Simulation summary

BaRh2S6 in P-31m by PET-OMAD-S (machine-learned potential) → unit-cell volume 185.7 Å³, number of formula units Z 1
K5 Na2 Se1 in P-3m1, No. 164 by DFT-r2SCAN → conventional cell volume 458.2 Å³, number of formula units Z 1, volume per atom 57.27 Å³
BaW6Br3Cl11 in P31c by DFT-r2SCAN → volume of the unit cell 1237 Å³, number of formula units Z 2
Cs3 Ni1 O2 in P4_2/mnm, No. 136 by DFT-PBE → unit cell volume (Z = 2) 346.8 Å³, volume per atom 28.90 Å³
Ca1 Se2 Sn1 in I4_1/amd, No. 141 by r2SCAN+rVV10 → unit cell volume 1271 Å³, number of atoms in the cell 48, volume per atom 26.47 Å³
Cs2HgSiSe4 in Fddd by DFT-r2SCAN → unit cell volume 2328 Å³, number of formula units Z 8
YBi2Te4 in R-3m by r2SCAN+rVV10 → volume of the conventional unit cell (hexagonal axes) 733.1 Å³, number of atoms in the cell 21, volume per atom 34.91 Å³
ordered Hf0.75Zr0.25O2 in I-42m, No. 121 by DFT-PBEsol → unit-cell volume 262.7 Å³, number of atoms in the cell 24